We ran r²SCAN+rVV10 on monoclinic Bi₃La₆Sb₂Te (space group C2/m) and found that its ρλ figure of merit along the worst transport axis is 57.7 ×10⁻¹⁶ Ω m².